{"compound": "monoclinic LiCaCuSiS4(110)", "space_group": "Pc", "method": "r2SCAN", "surface energy γ [J m⁻²]": 0.39}
{"compound": "rhombohedral BaCaAsBr", "space_group": "R-3m", "method": "PET-OMat-S (machine-learned potential)", "elastic stiffness coefficient c44 [GPa]": 13.99, "Poisson's ratio from the Hill-averaged bulk and shear moduli": 0.258, "isotropic aggregate VP [km s⁻¹]": 2.644, "transverse acoustic velocity vT in polycrystalline form [km s⁻¹]": 1.509, "θD^el [K]": 150.4}
{"compound": "monoclinic Ga7GeAs3S4", "space_group": "Pm", "method": "r2SCAN+rVV10", "total magnetic moment per atom [μ_B/atom]": 0.00}
{"compound": "orthorhombic TbVB4", "space_group": "Pbam", "method": "r2SCAN", "enthalpy of formation [eV/atom]": -0.77}
{"compound": "rhombohedral YI2", "space_group": "R3m", "method": "r2SCAN+rVV10", "energy offset ΔE to the next same-spin valence band [eV]": 0.16}
{"compound": "hexagonal YPt6B2", "space_group": "P6/mmm", "method": "MS2", "remark": "doubtful: it includes the strain energy of another functional's geometry", "enthalpy of formation [eV/atom]": -0.60}
{"compound": "orthorhombic La3Ir2Sn7", "space_group": "Cmmm", "method": "r2SCAN", "La 5d PDOS at EF (states/eV/La atom)": 0.55, "La 4f PDOS at EF (states/eV/La atom)": 0.12, "Ir 5d PDOS at EF (states/eV/Ir atom)": 0.52, "Sn 5s PDOS at EF (states/eV/Sn atom)": 0.047, "Sn 5p PDOS at EF (states/eV/Sn atom)": 0.31}
{"compound": "Sr3TeO6", "space_group": "P-1", "method": "r2SCAN", "enthalpy of formation [eV/atom]": -2.56}
{"compound": "monoclinic Cu2HgSnTe2S2", "space_group": "C2", "method": "r2SCAN+rVV10", "nearest-neighbour Cu–S distance [angstrom]": 2.27, "nearest-neighbour Sn–S distance [angstrom]": 2.48, "nearest-neighbour Cu–Te distance [angstrom]": 2.60, "nearest-neighbour Hg–S distance [angstrom]": 2.61}
{"compound": "Y3VPt12", "space_group": "P4/mmm", "method": "r2SCAN", "average vanadium spin moment with its induced spin polarisation included [Bohr magnetons]": 0.91}
{"compound": "tetragonal CrRh6Ir", "space_group": "P4/mmm", "method": "r2SCAN", "logarithmic derivative of the magnetic moment with respect to volume": 1.89, "bulk modulus −V(∂P/∂V) [GPa]": 266}
{"compound": "monoclinic ErScO2Te", "space_group": "P2_1/m", "method": "r2SCAN", "effective electron mass at 11° to the [10−1] direction [m_0]": 0.49, "effective mass of electrons along the crystallographic b axis [m_0]": 1.1, "effective electron mass at 18° to the [101] direction [m_0]": 1.2}
{"compound": "wurtsalt ZnZrN2", "space_group": "P3m1", "method": "HSE06", "V/N [A^3/atom]": 12.2}
{"compound": "tetragonal Y5SiS4", "space_group": "I4/m", "method": "HSE06", "V/N [A^3/atom]": 21.8}
{"compound": "orthorhombic NiAuIn2", "space_group": "Imm2", "method": "r2SCAN", "real part of the dielectric constant at a wavelength of 633 nm": -4.1, "dielectric loss factor ε″ at 633 nm wavelength": 16}
{"compound": "monoclinic TlCaGeCl5", "space_group": "C2/c", "method": "r2SCAN+rVV10", "formation energy relative to the convex hull [meV atom⁻¹]": 78, "E_coh per atom [eV/atom]": 3.56, "crystallographic density Dx [g/cm^3]": 3.44, "formation enthalpy with spin-orbit coupling [eV/atom]": -1.639}
{"compound": "trigonal Sn2HfSSe5", "space_group": "P3m1", "method": "rVV10", "enthalpy of formation [eV/atom]": -0.68}
{"compound": "Li2NiMn(PO4)2", "space_group": "Pmc21", "method": "r2SCAN+U", "lowest zone-center optical phonon frequency [cm-1]": 104}
{"compound": "tetragonal Pt2Si", "method": "r2SCAN", "a-axis plasma energy [eV]": 6.2, "ωp (E ∥ c) [eV]": 9.4}
{"compound": "orthorhombic Mg2AsN3", "space_group": "Cmc2_1", "method": "HSE06", "total magnetic moment per atom [μ_B/atom]": 0.00}
{"compound": "orthorhombic NiAgCu2In8", "space_group": "C222", "system": "Cd at the Cu position (Cd_Cu) (next to 8 In and 2 Ni), 1 in 6", "method": "BEEF-vdW", "density of states N(E) averaged over approximately EF ± 0.4 eV [states/eV per atom]": 0.395}
{"compound": "rhombohedral CsAg2BiCl6", "space_group": "R3", "method": "r2SCAN+rVV10", "formation energy relative to the convex hull [meV atom⁻¹]": 42, "E_coh per atom [eV/atom]": 2.99, "crystallographic density Dx [g/cm^3]": 4.52, "formation enthalpy with spin-orbit coupling [eV/atom]": -1.191}
{"compound": "amorphous Hf57Ti23Mg20 oxide", "method": "r2SCAN+rVV10", "remark": "a learned potential made the glass", "mean Born effective charge of hafnium [e]": 5.01, "mean Born effective charge of magnesium [e]": 2.22, "mean Born effective charge of oxygen [e]": -2.42, "mean Born effective charge of titanium [e]": 4.59}
{"compound": "tetragonal La2Ni3PdSb4", "space_group": "P-4m2", "method": "r2SCAN", "resistivity–mean free path product along the worst axis [×10⁻¹⁶ Ω m²]": 39.2}